DFT results

NaHSO4·H2O (space group Cc, no. 9) / r²SCAN / E_above_hull: 0.0 meV atom⁻¹ / cohesive energy: 3.97 eV/atom / D_calc: 2.15 g/cm^3 [measured: density 2.103 g/cm³ (matteuccite)]
Fr2AmBr4 (space group I4/mmm, no. 139) / r²SCAN+rVV10 / E_above_hull: 36 meV atom⁻¹ / D_calc: 5.38 g/cm^3 / heat of formation with spin-orbit effects included: -1.975 eV/atom
Cd3PCl3 (space group P-3m1, no. 164) / r²SCAN+rVV10 / E_above_hull: 4 meV atom⁻¹ / cohesive energy: 2.61 eV/atom / D_calc: 4.40 g/cm^3 [measured: Cd3PCl3 (trigonal, P-3): density 4.4 g/cm³ (powder, measured density)]
TlScIn2Cl6 (space group R-3, no. 148) / r²SCAN+rVV10 / E_above_hull: 24 meV atom⁻¹ / cohesive energy: 3.62 eV/atom / D_calc: 3.93 g/cm^3 / heat of formation with spin-orbit effects included: -1.624 eV/atom
Ca2CoTaO6 (space group P2_1/m, no. 11) / r²SCAN+U / E_above_hull: 37 meV atom⁻¹ / D_calc: 5.95 g/cm^3 / heat of formation with spin-orbit effects included: -2.848 eV/atom
GdBiCu2O2Se2 (space group P4mm, no. 99) / r²SCAN / E_above_hull: 21 meV atom⁻¹ / cohesive energy: 4.54 eV/atom / D_calc: 8.35 g/cm^3 / heat of formation with spin-orbit effects included: -1.380 eV/atom
Ca2FeTa2O8 (space group C2/c, no. 15) / r²SCAN+U / E_above_hull: 95 meV atom⁻¹ / D_calc: 6.42 g/cm^3 / heat of formation with spin-orbit effects included: -3.020 eV/atom
Cs2V3O8 (space group P4bm, no. 100) / r²SCAN+U / E_above_hull: 0.0 meV atom⁻¹ / D_calc: 3.75 g/cm^3
Na2CdGeF8 (space group Cmmm) / r²SCAN / E_above_hull: 65 meV atom⁻¹ / cohesive energy: 3.94 eV/atom / D_calc: 3.89 g/cm^3
Bi14MoO24 (space group P1, no. 1) / r²SCAN / E_above_hull: 0.0 meV atom⁻¹ / cohesive energy: 4.11 eV/atom / D_calc: 8.50 g/cm^3 / heat of formation with spin-orbit effects included: -1.234 eV/atom
C17H16AgClN2 (space group P-1, no. 2) / r²SCAN+rVV10 / E_above_hull: 200 meV atom⁻¹ / cohesive energy: 4.96 eV/atom / D_calc: 1.77 g/cm^3
CaEuH2Cl2 (space group P4mm, no. 99) / r²SCAN / E_above_hull: 5 meV atom⁻¹ / cohesive energy: 3.68 eV/atom / D_calc: 4.16 g/cm^3
Re3Se4Cl (space group P-1, no. 2) / r²SCAN+rVV10 / E_above_hull: 0.0 meV atom⁻¹ / cohesive energy: 5.09 eV/atom / D_calc: 8.49 g/cm^3 / heat of formation with spin-orbit effects included: -0.543 eV/atom
Na2InCl5 (space group Cmcm, no. 63) / r²SCAN+rVV10 / E_above_hull: 55 meV atom⁻¹ / cohesive energy: 3.19 eV/atom / D_calc: 2.53 g/cm^3
strontium pentafluoroaluminate (space group C2/c, no. 15) / r²SCAN / E_above_hull: 46 meV atom⁻¹ / cohesive energy: 5.41 eV/atom / D_calc: 3.41 g/cm^3
KCl2 (space group C2/m) / r²SCAN+rVV10 / E_above_hull: 23 meV atom⁻¹ / cohesive energy: 2.78 eV/atom / D_calc: 1.97 g/cm^3